At the a hydrogen-like model (on r2SCAN's band mass) level, interstitial In in InS [I4/mmm] (remark: a hydrogen-like estimate) shows a DD-RSH-CAM donor ionization energy of 0.00 eV and a depth of the deepest CTL from the closest band edge (DD-RSH-CAM functional) of 0.01 eV.
At the the study of a defect in DD-RSH-CAM (with r2SCAN's lattice and size correction) level, interstitial Li in CsIO3 [R3m] shows a DD-RSH-CAM donor ionization energy of 1.77 eV, a defect acceptor level above the VBM (DD-RSH-CAM) of 4.53 eV and a depth of the deepest CTL from the closest band edge (DD-RSH-CAM functional) of 1.77 eV.